r²SCAN gives In7PAs4Sb2 (R3m) a formation energy of -0.31 eV/atom.
r²SCAN predicts that Ca2PtAl3 (R-3m) has a formation energy of -0.68 eV/atom.
rev-vdW-DF2 gives In3B5N5P3 (P3m1) a formation energy of 0.29 eV/atom.
r²SCAN gives InTlS2 (R-3m) a formation energy of -0.70 eV/atom.
r²SCAN predicts that Cu2TaSrAs3 (C2/m) has a formation energy of -0.56 eV/atom.
r2SCAN+rVV10 gives K4Si(P2S6)2 (C2/c) a formation energy of -0.84 eV/atom.
r²SCAN predicts that Sr2Ag4ZnAl3 (P-4m2) has a formation energy of -0.23 eV/atom.
r²SCAN gives double perovskite YBa2SbO6 a formation energy of -2.95 eV/atom.
r2SCAN+rVV10 predicts that SnPu2KBr8 (P2/m) has a formation energy of -1.62 eV/atom.
r²SCAN gives BaMg3Ge2 (C2/m) a formation energy of -0.46 eV/atom.
r²SCAN gives Sn3AgBa4O12 (Im-3m) a formation energy of -2.11 eV/atom.
PET-OMat-S (machine-learned potential) predicts that GdKTe4 (P4/nbm) has a formation energy of -0.96 eV/atom.